Calculated properties

- rhombohedral In3 Lu2 P5 [No. 160]: r2SCAN+rVV10 volume of the unit cell (hexagonal axes, Z = 3) 717.0 Å³